Q: What does r2SCAN+D3(BJ) give for iodine(I) chloride [Cmcm, No. 63]?
A: The volume of the unit cell is 277.3 Å³ and the number of atoms in the cell is 8.

Q: What does rVV10 give for LaScH2I4 [C2/m]?
A: The unit cell volume is 870.3 Å³ and the number of atoms in the cell is 32.